First-principles data

r2SCAN+rVV10 run on orthorhombic HgSeSn (space group Cmcm, orthorhombic) finished: bulk modulus B = 27 GPa
r²SCAN run on Cu3SiS4 (space group Pmn21) finished: bulk modulus B = 89 GPa
HSE run on cubic Al4Ni3Ru (space group Im-3m, cubic) finished: bulk modulus B = 187 GPa
r²SCAN run on tetragonal Pt9V2Zn (space group P4/mmm, tetragonal) finished: bulk modulus B = 249 GPa
GGA-PBEsol run on trigonal Al3Ni2 (space group P-3m1, trigonal), at the lattice parameters of Rh2Al3 finished: bulk modulus B = 81 GPa
r2SCAN+rVV10 run on cubic InTe4Y2 (space group Fd-3m, cubic) finished: bulk modulus B = 38 GPa
r²SCAN run on Ni6InBi (space group P4/mmm) finished: bulk modulus B = 168 GPa
r²SCAN run on tetragonal GaMoRu2 (space group P4/mmm, tetragonal) finished: bulk modulus B = 265 GPa
rVV10 run on trigonal HfSe2SnTe2 (space group P-3m1, trigonal) finished: bulk modulus B = 32 GPa
r²SCAN run on monoclinic O5SbTa (space group C2/c, monoclinic) finished: bulk modulus B = 222 GPa
r2SCAN+rVV10 run on hexagonal AgBaBi (space group P63/mmc, hexagonal) finished: bulk modulus B = 41 GPa
r²SCAN run on tetragonal Au2SnTb2 (space group P4/mbm, tetragonal) finished: bulk modulus B = 92 GPa